crystal & symmetry & functional & remark & result \\
\hline
W$_{2}$CoNi & I4/mmm & r2SCAN & doubtful & volume of the conventional unit cell 105.0 Å³; number of atoms in the cell 8 \\
Ni$_{6}$IrPt & P4/mmm & r2SCAN & - & unit-cell volume 94.18 Å³; number of atoms in the cell 8; volume per atom 11.77 Å³ \\